Computed values

At the r2SCAN+rVV10 level, NaCuMnTe3 (space group P21/m) shows a unit-cell volume of 301.8 Å³ and a number of atoms in the cell of 12.

According to r2SCAN meta-GGA, K4W2O6S2·3H2O (space group C2/c) has a unit-cell volume (Z = 4) of 1512 Å³.

According to GFN1-xTB (tight binding), SnSi3CGe3 (space group Cm, #8) has a unit-cell volume (Z = 2) of 322.7 Å³.

According to PET-OMat-S (machine-learned potential), MnCo (space group Pm-3m) has a unit-cell volume (Z = 1) of 23.16 Å³.

According to HSE06 hybrid DFT, cobalt ditelluride (space group P-3m1, #164) has a unit-cell volume (3 atoms) of 68.08 Å³ and a volume per atom of 22.69 Å³.

At the r2SCAN+rVV10 level, Rb4CaCd3Cl12 (space group Im-3m) shows a unit-cell volume of 1134 Å³ and a number of formula units Z of 2.

According to DFT (PBEsol), InPSSe3 (space group P1) has a unit-cell volume (Z = 1) of 158.3 Å³.

According to BLYP, HfPtCu2 (space group P4/mmm, #123) has a unit-cell volume (4 atoms) of 65.37 Å³.

At the HSE06 hybrid DFT level, BiSbSi2O7 (space group C2, #5) shows a unit-cell volume (Z = 2) of 300.1 Å³.

At the DFT (PBEsol) level, ZrRh2Au (space group P4/mmm, #123) shows a unit-cell volume of 62.58 Å³ and a number of formula units Z of 1.

At the PET-OMat-S (machine-learned potential) level, Zr2Pd2Au (space group Cmcm) shows a unit-cell volume of 371.6 Å³, a number of atoms in the cell of 20 and a volume per atom of 18.58 Å³.

According to WC, antifluorite lithia has a unit-cell volume (Z = 4) of 96.71 Å³.

According to r2SCAN meta-GGA, ordered Hg0.5Zn0.5S0.25Te0.75 (space group Pmmm, #47) has a unit-cell volume (8 atoms) of 196.6 Å³ and a volume per atom of 24.58 Å³.

According to r2SCAN+rVV10, Ga3P4 (space group P63/mmc, #194) has a unit-cell volume of 275.9 Å³ and a number of atoms in the cell of 14.

According to WC, SrSn3 (space group Pm-3m, #221) has a unit-cell volume (4 atoms) of 112.6 Å³.

At the PBE+SOC level, clausthalite (lead(II) selenide) shows a unit-cell volume (Z = 4) of 238.3 Å³.

According to r2SCAN meta-GGA, yttrium digermanate (space group C2/m, #12) has a unit-cell volume (22 atoms) of 310.0 Å³.

At the r2SCAN+U level, Mn2Te3O8 (space group C2/c, #15) shows a unit-cell volume of 825.8 Å³ and a number of atoms in the cell of 52.

At the r2SCAN meta-GGA level, PtI2Br (space group C2/c, #15) shows a unit-cell volume of 1067 Å³, a number of atoms in the cell of 32 and a volume per atom of 33.33 Å³.

According to revTPSS, double perovskite Ba2LuSbO6 has a unit-cell volume (Z = 4) of 575.7 Å³.

According to PET-MAD-S 1.6 (machine-learned potential), Hg3CdSe2Te2 (space group R3m) has a unit-cell volume (hexagonal axes) of 779.0 Å³, a number of formula units Z of 3 and a volume per atom of 32.46 Å³.

According to SOGGA, ordered Ba0.5Sr0.5InO3 (space group Fm-3m, #225) has a unit-cell volume of 578.3 Å³ and a number of atoms in the cell of 40.

At the MACE-MPA-0 (machine-learned potential) level, NbRu (space group P-6m2, #187) shows a unit-cell volume (2 atoms) of 32.01 Å³.

According to r2SCAN meta-GGA, HfZrCoIr (space group F-43m, #216) has a unit-cell volume (16 atoms) of 273.3 Å³.